compound & space group & system & functional & remark & result \\
\hline
Ni2CoAl & I4/mmm & - & r²SCAN & metallic, and in good metals electrons carry most of the heat & K/G 2.31; longitudinal wave velocity 6.31 km/s; transverse speed of sound 3.30 km/s; average elastic wave velocity v_m 3.70 km/s; θ_Debye 492 K; κ_min 1.4 W/mK \\
Zr2RuGa3 & P63/mmc & - & r²SCAN & - & Zr atomic magnetic moment μ(Zr) 0.24 μB; Ru atomic magnetic moment μ(Ru) 0.05 μB \\
Ca2Fe7O11(001) slab & C2/m & terminated by CaO over O and Fe, from the bulk band edges & HSE06 & - & surface ionization potential 2.98 eV \\
Zr3Co2In3 & P-62m & - & PET-OMat-S (machine-learned potential) & - & E_f -0.35 eV atom⁻¹ \\
amorphous 58.7SiO2–19.8Ta2O5–15.6MgO–6TiO2 (mol%) & - & - & a learned potential & - & density 4.122 g/cm3; atomic number density ρ_0 67.508 atoms/nm³; average cation CN 4.585 \\
B2 YbTl(100) slab & - & terminated by a half-occupied layer of Tl over Yb & r²SCAN & - & surface energy per unit area 1.05 J m-2 \\
Ba4GeBr10 & I4/m & - & PET-OMat-S (machine-learned potential) & without LO-TO splitting & top zone-centre optical mode 121 cm^-1 \\
half-Heusler TiCoSn & - & - & r²SCAN & - & E_coh 4.47 eV atom⁻¹ \\